{"compound": "PtO2", "space_group": "Pa-3", "method": "MACE-MPA-0 (machine-learned potential)", "cell volume V [Å³]": 125.1, "number of formula units Z": 4}
{"compound": "tantalum disilicide", "space_group": "I4/mmm", "method": "CHGNet 0.3.0 (machine-learned potential)", "cell volume [Å³]": 88.32, "number of formula units Z": 2}
{"compound": "SnSiO4", "space_group": "C2", "method": "GGA-PBE", "unit cell volume [Å³]": 442.2, "number of formula units Z": 4}
{"compound": "Cd1 Sr4", "space_group": "Pm-3m", "method": "PET-OMat-S (machine-learned potential)", "unit cell volume [Å³]": 265.8, "number of atoms in the cell": 5}